{"compound": "CaMgPt", "space_group": "P-62m", "method": "r²SCAN", "states at Fermi level with spin-orbit coupling [per eV per atom]": 0.36, "cohesive energy with spin-orbit coupling [eV/atom]": 3.81}
{"compound": "CaAgP", "space_group": "F-43m", "method": "vdW-DF-cx", "formation energy [eV per atom]": -0.53}
{"compound": "hexagonal europium sesquioxide", "method": "r²SCAN", "other spins edge below the valence band top [eV]": 1.03, "other spins edge above the conduction band bottom [eV]": 3.65}
{"compound": "Sr2SnO(PO4)2", "space_group": "C2/c", "method": "r²SCAN", "energy above hull [meV/atom]": 0.0, "cohesive energy [eV/atom]": 5.58, "density [g/cm³]": 4.68, "formation energy with spin-orbit coupling [eV/atom]": -2.777}
{"compound": "AgBiSnTe3", "space_group": "P2_1/m", "method": "r²SCAN+rVV10", "hydrostatic bulk modulus [GPa]": 33.7}
{"compound": "MgSe4Zn3", "space_group": "P-43m", "system": "point defect Cr_Mg", "method": "HSE06", "transition level above valence band (+1/0) [eV]": 0.61, "transition level below conduction band (+1/0) [eV]": 2.02, "transition level above valence band (0/-1) [eV]": 2.33, "transition level below conduction band (0/-1) [eV]": 0.30}
{"compound": "Rb3Se6Sr2U", "space_group": "C2/m", "method": "HSE06", "computed band gap [eV]": 2.30}
{"compound": "As6Co7Mn4", "space_group": "Im-3m", "method": "r²SCAN", "formation energy [eV per atom]": -0.24}
{"compound": "Be13MgTe14", "space_group": "P3", "method": "r²SCAN", "formation energy [eV per atom]": -0.48}
{"compound": "As4Ca2MgMn4O4Sm2", "space_group": "I4/mmm", "method": "r²SCAN", "remark": "4f moments left out", "largest atomic moment [μB]": 3.83, "magnetisation [T]": 0.00, "lead of parallel spins over the best other order [meV per magnetic atom]": -511}
{"compound": "O8Sb3Ta", "space_group": "P-1", "system": "gap: G0W0, wavelength: 193, period: 100, width: 30, height: 150", "method": "r²SCAN+rVV10 with the gap of G0W0@r²SCAN, with independent particles", "film's refractive index n at 193 nm": 2.80, "film's extinction coefficient k at 193 nm": 1.03}
{"compound": "InMgPt2", "space_group": "P4/mmm", "method": "SOGGA", "lowest optical phonon at the zone centre (negative if imaginary) [cm⁻¹]": 94.60}
{"compound": "Nd2O3", "space_group": "P-3m1", "system": "(01-11) surface", "method": "r²SCAN", "remark": "on (01−11), C next to Nd, H to O", "energy of CH4's fragments side by side in r2SCAN [eV]": 0.49}
{"compound": "melt-quenched amorphous Zr0.53La0.36Y0.11O1.765", "method": "r²SCAN+rVV10", "remark": "a learned potential made the glass", "density [g/cm³]": 5.826, "Young's modulus [GPa]": 120.622, "mean coordination of the cations": 6.597, "mean bond length [Å]": 2.294, "formation energy [eV/atom]": -3.735}
{"compound": "monoclinic hafnium dioxide", "system": "point defect V_O, Wyck. 4e, frac. coords [0.43, 0.17, 0.66]", "method": "HSE06", "remark": "further charges may be stable", "zero phonon line (hole capture at charge +1) [eV]": 3.70, "relaxation energy (hole capture at charge +1) [eV]": 1.30, "mean phonon energy (hole capture at charge +1) [meV]": 49, "lower bound on the Huang Rhys factor (hole capture at charge +1)": 26.5, "classical barrier to nonradiative capture (hole capture at charge +1) [eV]": 1.10, "emission peak if radiative (hole capture at charge +1) [eV]": 2.39}
{"compound": "GaGeRh4Sc2", "space_group": "P4/mmm", "method": "r²SCAN", "plasma frequency [eV]": 3.62, "rms Fermi velocity [×10⁵ m/s]": 3.73, "resistivity times mean free path [×10⁻¹⁶ Ω m²]": 15.7, "lowest plasma frequency [eV]": 2.80, "highest plasma frequency [eV]": 3.97, "resistivity times mean free path along best axis [×10⁻¹⁶ Ω m²]": 12.9}